DFT results

r2SCAN+rVV10 predicts that Cr2 Pd1 Te6 in No. 162 has a modulus of rigidity (G) of 12.3 GPa, an E of 33.3 GPa, a Poisson's ratio ν of 0.36, a density of 7.00 g cm⁻³, a B of 35.6 GPa and a Ranganathan–Ostoja-Starzewski anisotropy index of 1.8.
DFT (r2SCAN) gives Al1 Pd4 Sc3 in No. 139 a D(E_F) of 0.53 per eV per atom.
WC predicts that Ba1 Fe1 O5 Sr2 in No. 71 (ferromagnetic order) (remark: doubtful: the k-mesh, or the interpolation on it, may be too coarse) has a total magnetic moment per atom of 0.31 Bohr magnetons per atom.
r2SCAN+U predicts that Hg2Ni2SF6 in Fd-3m has a calculated VBM–CBM gap of 2.20 eV.
hybrid DFT (HSE06) gives Li1 Na1 Nb2 Te4 in No. 164 a calculated VBM–CBM gap of 0.81 eV.
r2SCAN+U predicts that Ba1 Co1 F4 in No. 140 has a N_V (300 K) of 4.9e+20 cm⁻³, a separation of the two highest valence bands in the VBM spin channel of 0.13 eV and an E_VBM − E_VBM(opposite spin) of 0.36 eV.
DFT (r2SCAN) predicts that Cu4 Pd5 Pt1 in No. 123 has a Pd 4d contribution to N(E_F) in states per eV per Pd atom of 0.80, a Pt 5d contribution to N(E_F) in states per eV per Pt atom of 1.63 and a Cu 3d contribution to N(E_F) in states per eV per Cu atom of 0.29.
DFT (r2SCAN) predicts that ThCoGa in P-62m has a temperature coefficient of resistivity at 300 K of 0.35 % per K, an electrical resistivity at 77 K of 11 uOhm cm, a 8 nm wire resistivity at 300 K along the best of three axes of 49 uOhm cm, a current-weighted electron mean free path at 300 K of 3.1 nm, a τ_Drude (300 K) of 8.5 fs and a carrier thermal conductivity at 300 K according to the Wiedemann–Franz law of 13 W/(m K).
DFT (r2SCAN) predicts that Al1 As3 Ga3 P1 in No. 25 has a calculated VBM–CBM gap of 1.47 eV.
hybrid DFT (HSE06) gives Ac4 Al3 Ni1 O12 in No. 139 a max. abs. magnetic moment per Ni atom (within atomic spheres) of 0.92 μ_B.
DFT (r2SCAN) gives Mg1 Pd4 Sn3 Sr2 in No. 115 an E_form of -0.74 eV per atom.
DFT (r2SCAN) gives Fe3 Ni1 in No. 123 a calculated VBM–CBM gap of 0.00 eV.
r2SCAN+U predicts that Co1 F6 Mg1 in No. 148 has a m_e* along c of 39 m₀.
DFT (r2SCAN) predicts that Pd5 Pt1 Ti2 in No. 55 has a ratio of absorption cross-section to particle volume for a small sphere suspended in water at wavelengths of 400 to 700 nm of 7.8 μm²/μm³ and a ratio of absorption cross-section to particle volume for a small sphere suspended in water at wavelengths of 700 to 1350 nm of 1.8 μm²/μm³.
a fit to the RPA's screening (on r2SCAN's bands) predicts that Rb2SnTe4 in P21/m has a screening parameter μ of 1.07 Å⁻¹.
hybrid DFT (HSE06) predicts that Cl9 In2 Ta3 in No. 12 has a calculated min. direct gap of 1.82 eV, a calculated band gap in the presence of spin-orbit coupling of 1.55 eV and a calculated spin-orbit-corrected direct band-gap energy of 1.71 eV.